Computed values

We ran hybrid DFT (HSE06) on Sr$_2$HFCl$_2$ (P$\bar{4}$m2, tetragonal) and found that its lowest zone-center optical phonon frequency (negative if imaginary) is 102.1 cm⁻¹.
When Ta2VMnCo2 (C2/m) is calculated with MACE-MPA-0 (machine-learned potential), the lowest zone-center optical phonon frequency (negative if imaginary) is 82.64 cm⁻¹.
When BaPdP (P213) is calculated with DFT (r2SCAN), the unscreened intraband plasma energy is 1.58 eV, the lowest plasmon energy ħω_pl is 10.28 eV, the α$_s$ (opaque sample) is 57 %, the daylight transmittance of a 10 nm film is 36 % and the mean imaginary part of the interband dielectric function from 800 to 2500 nm is 21.
When Cmcm ScGe(111) on a P6$_3$/mmc Ta$_3$AlC$_2$(0001) substrate is calculated with r2SCAN+rVV10, the work of separation (WoS) is 3.75 J/m², the shortest nearest-neighbour distance across the interface is 2.60 Å and the contact potential difference (CPD) is -0.91 eV.